formula, symmetry, functional, result
SrCoAgP (strontium cobalt silver phosphide), P4/nmm, r2SCAN with spin–orbit coupling, μ_orb of Co (spins ∥ c) 0.008 μB; Co orbital moment for magnetization along the a axis 0.008 μB
intermetallic Rh2HfIn, Fm-3m, r2SCAN with spin–orbit coupling, Rh orbital moment for magnetization along the a axis 0.010 μB
intermetallic VNi6Pd, P4/mmm, r2SCAN with spin–orbit coupling, μ_orb of V (spins ∥ c) -0.006 μB; V orbital moment for magnetization along the a axis -0.004 μB; Pd orbital moment for magnetization along the a axis 0.013 μB
Sc3CoPd2, P4/mmm, r2SCAN with spin–orbit coupling, μ_orb of Co (spins ∥ c) 0.044 μB; μ_orb of Pd (spins ∥ c) 0.001 μB; Co orbital moment for magnetization along the a axis 0.048 μB; Pd orbital moment for magnetization along the a axis 0.005 μB